IrCu₂Al₄ in Cmmm, No. 65 by r²SCAN => bulk resistivity times mean free path along the axis where the product is largest 20.9 ×10⁻¹⁶ Ω m²
BaIrO3 in R-3m by r²SCAN => bulk resistivity times mean free path along the axis where the product is largest 377 ×10⁻¹⁶ Ω m²
NiPd₂Sb₂ in Ibam, No. 72 by r²SCAN => bulk resistivity times mean free path along the axis where the product is largest 18.2 ×10⁻¹⁶ Ω m²
BaRh₅As₂ in Immm, No. 71 by r²SCAN => bulk resistivity times mean free path along the axis where the product is largest 23.6 ×10⁻¹⁶ Ω m²
LuCuIn in P-62m by r²SCAN => bulk resistivity times mean free path along the axis where the product is largest 41.6 ×10⁻¹⁶ Ω m²
LaCoAsN in P4/nmm by r²SCAN => bulk resistivity times mean free path along the axis where the product is largest 32.0 ×10⁻¹⁶ Ω m², transport spin polarization Pt 26 %
NbPdAu₂ in P4/mmm, No. 123 by r²SCAN => bulk resistivity times mean free path along the axis where the product is largest 13.3 ×10⁻¹⁶ Ω m²
La2GaSn8 in P4/mmm by r²SCAN => bulk resistivity times mean free path along the axis where the product is largest 22.8 ×10⁻¹⁶ Ω m²
La₃RuCu in C2/m, No. 12 by r²SCAN => bulk resistivity times mean free path along the axis where the product is largest 38.3 ×10⁻¹⁶ Ω m²
Ti₄CuZnC₂ in P6̄m2, No. 187 by r²SCAN => bulk resistivity times mean free path along the axis where the product is largest 61.3 ×10⁻¹⁶ Ω m², transport spin polarization Pt 13 %
La₅Ir₂In₂ in Cmce, No. 64 by r²SCAN => bulk resistivity times mean free path along the axis where the product is largest 40.1 ×10⁻¹⁶ Ω m²
YPtAuGa₂ in P4/nmm, No. 129 by r²SCAN => bulk resistivity times mean free path along the axis where the product is largest 31.9 ×10⁻¹⁶ Ω m²
Sr6Au5Sb in Immm by r²SCAN => bulk resistivity times mean free path along the axis where the product is largest 35.9 ×10⁻¹⁶ Ω m²
GdIr2B2 in Fddd by r²SCAN => bulk resistivity times mean free path along the axis where the product is largest 24.0 ×10⁻¹⁶ Ω m², transport spin polarization Pt 14 %
Ti₆C₂O₃N in C2/m, No. 12 by r²SCAN => bulk resistivity times mean free path along the axis where the product is largest 25.8 ×10⁻¹⁶ Ω m²
La₁₀Sb₃Se₇ in C2/m, No. 12 by r2SCAN+rVV10 => bulk resistivity times mean free path along the axis where the product is largest 21.0 ×10⁻¹⁶ Ω m²
Sc₄MgSb₅ in Immm, No. 71 by r2SCAN+rVV10 => bulk resistivity times mean free path along the axis where the product is largest 59.5 ×10⁻¹⁶ Ω m²
Mg₂PtZn₃ in R3̄m, No. 166 by r²SCAN => bulk resistivity times mean free path along the axis where the product is largest 16.9 ×10⁻¹⁶ Ω m²
Zr₆RuSe₂ in P6̄2m, No. 189 by r²SCAN => bulk resistivity times mean free path along the axis where the product is largest 34.0 ×10⁻¹⁶ Ω m²
Hf₃CuC in Cmcm, No. 63 by r²SCAN => bulk resistivity times mean free path along the axis where the product is largest 31.7 ×10⁻¹⁶ Ω m²
Ba₂SrYO₄ in P2/m, No. 10 by r²SCAN => bulk resistivity times mean free path along the axis where the product is largest 41.1 ×10⁻¹⁶ Ω m²
Cu₄BiP₁₀ in R3m, No. 160 by r²SCAN => bulk resistivity times mean free path along the axis where the product is largest 66.9 ×10⁻¹⁶ Ω m²
AuIn in Pnma by r²SCAN => bulk resistivity times mean free path along the axis where the product is largest 15.4 ×10⁻¹⁶ Ω m²
ScMgTl₂ in P4/mmm, No. 123 by r²SCAN => bulk resistivity times mean free path along the axis where the product is largest 15.8 ×10⁻¹⁶ Ω m²
Sc₃Zr₄TaN₈ in R3̄m, No. 166 by r²SCAN => bulk resistivity times mean free path along the axis where the product is largest 11.7 ×10⁻¹⁶ Ω m²
BaPdAs in P6̄m2, No. 187 by r2SCAN+rVV10 => bulk resistivity times mean free path along the axis where the product is largest 104 ×10⁻¹⁶ Ω m²
Sc₃CoRh₂ in P3̄m1, No. 164 by r²SCAN => bulk resistivity times mean free path along the axis where the product is largest 22.6 ×10⁻¹⁶ Ω m²
Ca2GaSn4 in I4/mmm by r²SCAN => bulk resistivity times mean free path along the axis where the product is largest 23.6 ×10⁻¹⁶ Ω m²
Sc₂FeSnSi in C2/m, No. 12 by r²SCAN => bulk resistivity times mean free path along the axis where the product is largest 51.5 ×10⁻¹⁶ Ω m²
SrNiRuGa₂ in I4̄m2, No. 119 by r²SCAN => bulk resistivity times mean free path along the axis where the product is largest 88.1 ×10⁻¹⁶ Ω m²
Zr₅Pb₃Ge in P6₃/mcm, No. 193 by r²SCAN => bulk resistivity times mean free path along the axis where the product is largest 32.6 ×10⁻¹⁶ Ω m²
Ti2V4Ge3C3 in C2/c by r²SCAN => bulk resistivity times mean free path along the axis where the product is largest 29.5 ×10⁻¹⁶ Ω m²